{"compound": "Na3PmDy2Te6", "space_group": "C2/m", "method": "r2SCAN+rVV10", "electron density of states mass [m_e]": 1.2, "effective density of conduction states at 300 K [per cm³]": 3.4e+19, "distance to the next conduction band [eV]": 0.30, "hole mass [m_e]": 0.53, "hole density of states mass [m_e]": 1.0, "effective density of valence states at 300 K [per cm³]": 2.7e+19}
{"compound": "Cs2CaCdP2", "space_group": "P-4m2", "method": "r2SCAN+rVV10", "electron density of states mass [m_e]": 0.28, "effective density of conduction states at 300 K [per cm³]": 3.7e+18, "distance to the next conduction band [eV]": 0.72, "hole mass [m_e]": 1.8, "hole density of states mass [m_e]": 3.6, "effective density of valence states at 300 K [per cm³]": 1.7e+20}